We ran HSE06 hybrid DFT on Pb2CdZnSe4 in P3m1 and found that its unit cell volume (8 atoms) is 255.6 Å³.

When half-Heusler SnNiZr in F-43m is calculated with SevenNet-0 (machine-learned potential), the volume of the conventional unit cell is 233.9 Å³, the number of formula units Z is 4 and the volume per atom is 19.49 Å³.

We ran HSE06 hybrid DFT on ordered Mg0.2Hg0.2Zn0.6Te in Imm2 and found that its unit-cell volume is 622.0 Å³ and its number of atoms in the cell is 20.

We ran r2SCAN meta-GGA on wurtzite BeO in P6_3mc and found that its unit cell volume is 27.94 Å³, its number of atoms in the cell is 4 and its volume per atom is 6.986 Å³.

We ran r2SCAN+rVV10 on NbW3Co2Ni2Ge4 in Pm and found that its cell volume is 160.4 Å³ and its number of formula units Z is 1.

When CsKAuP in P21/m is calculated with PET-OMat-S (machine-learned potential), the conventional cell volume (Z = 2) is 267.4 Å³.

We ran r2SCAN meta-GGA on Zn3GeO5 in P-1 and found that its conventional cell volume (Z = 2) is 238.9 Å³.

We ran r2SCAN meta-GGA on CaTaWC in Cmcm and found that its unit cell volume (Z = 40) is 3154 Å³ and its volume per atom is 19.71 Å³.

When RbYTlInI6 in R3 is calculated with MS-PBEl, the unit cell volume (hexagonal axes) is 1559 Å³ and the number of formula units Z is 3.

We ran DFT (PBEsol) on GaSc3Si2 in Immm and found that its volume of the conventional unit cell (Z = 2) is 217.4 Å³ and its volume per atom is 18.12 Å³.

We ran DFT (PBEsol) on ordered In0.6Al0.4N in Imm2 and found that its volume of the unit cell is 264.4 Å³ and its number of atoms in the cell is 20.

When MoVLa2N4 in P-6m2 is calculated with DFT (PBEsol), the volume of the conventional unit cell (8 atoms) is 96.65 Å³.